Hf2ZrSe3Te3 [P3m1]
functional: rev-vdW-DF2
volume of the conventional unit cell (9 atoms): 245.8 Å³

In3GaAs4 [P-4m2]
functional: LDA
volume of the conventional unit cell: 210.0 Å³
number of formula units Z: 1

tetragonal Sc2MnIr2NiAl2 [#115]
functional: r²SCAN
remark: doubtful
volume of the conventional unit cell: 119.8 Å³
number of atoms in the cell: 8
volume per atom: 14.97 Å³

tetragonal TaIn2 [#123]
functional: HSE03
volume of the conventional unit cell: 64.55 Å³
number of atoms in the cell: 3

monoclinic CsKO2Cl [#8]
functional: MACE-MPA-0 (machine-learned potential)
volume of the conventional unit cell (10 atoms): 291.6 Å³

cubic Pb2ZrHfO6 [#225]
functional: MACE-MPA-0 (machine-learned potential)
volume of the conventional unit cell: 585.2 Å³
number of formula units Z: 4
volume per atom: 14.63 Å³

zincblende MgS
functional: PBE+D3
volume of the conventional unit cell (Z = 4): 184.4 Å³

hexagonal TaSnSe2 [#187]
functional: LDA
volume of the conventional unit cell (4 atoms): 89.09 Å³

FeCo3B2 [Fmm2]
functional: PBE
volume of the conventional unit cell: 211.2 Å³
number of atoms in the cell: 24

Rb2O2 [Immm]
functional: r²SCAN
volume of the conventional unit cell (Z = 2): 177.2 Å³

triclinic Ag16Mg7PdSi8Se32 [#1]
functional: HSEsol
volume of the conventional unit cell: 1554 Å³
number of atoms in the cell: 64
volume per atom: 24.28 Å³

tetragonal MgIn2Se4 [#97]
functional: WC
volume of the conventional unit cell (14 atoms): 354.7 Å³

rhombohedral PbSiGe2 [#160]
functional: PBE
volume of the conventional unit cell (hexagonal axes): 327.2 Å³
number of formula units Z: 3

rhombohedral Pb4SSe2Te [#160]
functional: GFN1-xTB (tight binding)
volume of the conventional unit cell (hexagonal axes, 24 atoms): 630.7 Å³

AgMg2ScS4 [I4/mmm]
functional: r2SCAN+rVV10
volume of the conventional unit cell: 294.1 Å³
number of formula units Z: 2

rhombohedral Sc6VO12 [#148]
functional: r²SCAN
volume of the conventional unit cell (hexagonal axes, Z = 3): 628.1 Å³
volume per atom: 11.02 Å³